## intermetallic Fe6GaAl5 in Cmmm
PBEsol+DMFT at 600 K with a fixed double counting results
magnetic-ion share of the DMFT DOS at the gap edge where that share is smaller (0 if gapless or if a wide band sets the gap): 0.00 %
average long-lived magnetic moment of the Fe atoms from DMFT: 1.59 μB

## uranium niobium oxide (UNb2O6) in C2/m
r2SCAN+U results
niobium electric field gradient (Vzz): -1.99 ×10²¹ V/m²
Nb quadrupolar asymmetry parameter ηQ: 0.33
size of the Nb NMR quadrupolar coupling CQ: 15.4 MHz
highest NQR transition frequency for Nb: 2.54 MHz

## Li2TeIBr5 in Cm, +1% strain applied along the [100] axis
rVV10 results
lowest optical-branch frequency at the BZ center (negative for an imaginary mode): 56.10 cm-1

## YLu2TaO7 in Cmcm
r2SCAN results
electron effective mass: 1.19 mₑ

## intermetallic PtRhCuAl3 in I4/mmm
PET-OMAD-S (machine-learned potential) results
remark: doubtful: it relaxed to a cell whose proportions differ from the given one's by over 8%
Voigt–Reuss–Hill shear modulus: 46.35 GPa
Young's modulus (Voigt–Reuss–Hill average): 126.9 GPa
highest Γ-point phonon frequency of the simulation cell: 338.2 cm-1
formation energy referenced to the P4/mmm phases of Rh2CuAl3 and Pt2CuAl3: 9.231 meV/atom
Poisson's ratio (Voigt–Reuss–Hill average): 0.369
polycrystalline longitudinal elastic wave velocity vl: 4.950 km/s

## barium zinc manganese fluoride (BaZnMn2F8) in P2/m
r2SCAN+U results
Weiss constant θ: -20 K

## bismuth diselenide in C2/m, uniaxially strained by -3.6% along [010], zero transverse strain
HSE06+D3 results
calculated direct gap Eg,dir: 1.292 eV
strain energy Es: 8.575 meV/atom
tension-positive uniaxial stress: -2.767 GPa

## Ra2NpCmO6 in C2/m
r2SCAN results
m*_DOS (electrons): 5.2 mₑ
Nc at 300 K: 2.9e+20 cm⁻³
E(next same-spin CB) − E(lowest CB): 0.02 eV
effective hole mass: 10 mₑ
hole density-of-states effective mass: 7.8 mₑ
NV (300 K): 5.5e+20 cm⁻³

## rocksalt lithium bromide in Fm-3m
revPBE results
static dielectric constant ε0: 24
measured: static permittivity = 13.33

## Rb2PdI2Cl4 in I4/mmm
r2SCAN+rVV10 results
electron mass m* in the basal (ab) plane: 1.8 mₑ
me* along c: 0.063 mₑ

## TlMnGeSe3 in P21/m
r2SCAN+rVV10 results
mean Tl Bader volume: 30.4 Å^3
mean Mn Bader volume: 12.0 Å^3
mean Ge Bader volume: 17.2 Å^3
mean Se Bader volume: 30.2 Å^3

## radium lead oxide (Ra2Pb3O8) in C2/m
r2SCAN+SOC results
valence-band spin splitting Δv: 0.00 meV
linear-in-k valence-band spin-splitting parameter: 0.00 eV Å
spin splitting ΔCB: 0.00 meV
spin-splitting coefficient αCB: 0.00 eV Å

## cubic LaAlO3 in Pm-3m, electrons
r2SCAN+SOC results
peak thermoelectric power factor per relaxation time at 300 K: 6.1 ×10¹⁰ W/(m K² s)
peak thermoelectric power factor per relaxation time at 600 K: 16 ×10¹⁰ W/(m K² s)
peak thermoelectric power factor per relaxation time at 900 K: 27 ×10¹⁰ W/(m K² s)

## Ta4Nb4CN3 in P3m1, substitutional W on the Ta site (site 2 of 4), 1 of 16 replaced
r2SCAN results
a: 3.113 Å
lattice constant c: 19.44 Å
mean distance between the dopant and its 3 nearest neighbours: 2.153 Å
per-atom volume change ΔV/V0: -0.292 %

## iridium germanide (IrGe) in Pnma
revTPSS results
magnetization M: 0.0 μ_B/atom

## Cd2GeS4 in I-4
HSE06 results
remark: without LO-TO splitting
top zone-centre optical mode: 392 cm-1

## potassium vanadium telluride (KV3Te3) in P21/m, ISPIN = 1
r2SCAN+rVV10 results
ρ_calc: 5.43 g/cc
atomization energy per atom: 3.96 eV per atom
total density of states (TDOS) at EF: 0.597 per eV per atom

## titanium cobalt silicide (TiCoSi) in P-62m
r2SCAN results
average QTAIM charge of Ti: 1.42 e
average QTAIM charge of Co: -0.60 e
average QTAIM charge of Si: -0.82 e

## intermetallic Sr3Ca12Mg in P4/mmm
r2SCAN results
visible light transmittance of a 10 nm film: 65 %
hyperbolic bandwidth: 0.00 eV
average interband ε₂ between 800 and 2500 nm: 19

## ytterbium zinc osmium oxide (Yb2ZnOsO6) in C2/m
r2SCAN results
average QTAIM charge of Yb: 1.96 e
average QTAIM charge of Zn: 1.39 e
average QTAIM charge of Os: 2.23 e
average QTAIM charge of O: -1.26 e

## chromium rhodium arsenide (Cr3RhAs4) in P2/m
r2SCAN results
magnetization M: 0.4 μ_B/atom

## indium aluminum arsenide (InAl3As4) in P-43m, substitutional vanadium on the In site
r2SCAN with HSE06 band edges results
donor level (+1/0) above Ev: 0.02 eV
donor level (+1/0) below Ec: 2.16 eV
acceptor level (0/-1) above Ev: 1.70 eV
acceptor level (0/-1) below Ec: 0.48 eV

## monoclinic hafnia, substitutional Sn on the Hf site adjacent to substitutional C on the O site
r2SCAN results
remark: the host may rearrange around C_O–Sn_Hf(+6); C_O–Sn_Hf(+6) may not be converged
metastable transition level (+6/+5) above Ev: 1.31 eV

## MgPb2Sn2Te5 in Imm2
SevenNet-l3i5 (machine-learned potential) results
lowest optical-branch frequency at the BZ center (negative for an imaginary mode): -34.71 cm-1

## intermetallic Ba2MgIn3 in Cm
r2SCAN results
C_abs/V of a small sphere in water (400–700 nm): 15 μm²/μm³
C_abs/V of a small sphere in water (700–1350 nm): 4.3 μm²/μm³

## interface between HfSn and 3C-SiC(110)
r2SCAN results
energy per unit interface area: 1.39 J m-2

## sodium scandium oxide (NaSc3O5) in C2/m, (51-2) face
r2SCAN+rVV10 results
surface formation energy: 1.0 J m-2

## intermetallic TiWRe2 in Fm-3m
r2SCAN results
G: 160 GPa
Young modulus: 408 GPa

## C16H16O5S in P-1, substitutional Cl on the O site, lattice site 2i, frac. coords [0.1, 0.23, 0.45]
r2SCAN+rVV10 with HSE06 band edges results
remark: further charges may be stable
number of singly occupied orbitals in the +1 charge state: 0.00
number of singly occupied orbitals in the 0 charge state: 1

## lutetium silver iodide (LuAgI4) in P2/c
HSE06 results
calculated electronic band gap: 4.1 eV

## intermetallic Zr3Ti2Sn3 in P63/mcm
r2SCAN results
real dielectric function ε1(633 nm): 1.1
dielectric loss factor ε″ at 633 nm wavelength: 25

## calcium lanthanum nitride (Ca2LaN2) in C2/m
r2SCAN results
atomic volume: 22 Å3/atom